According to MACE-MPA-0+D3(BJ) (machine-learned potential), potassium sodium vanadium oxide (K2NaVO8) in I-42m has a unit cell volume (24 atoms) of 339.1 Å³. According to MACE-MPA-0 (machine-learned potential), TiTaCV in R3m has a unit cell volume (hexagonal axes) of 167.0 Å³ and a number of formula units Z of 3.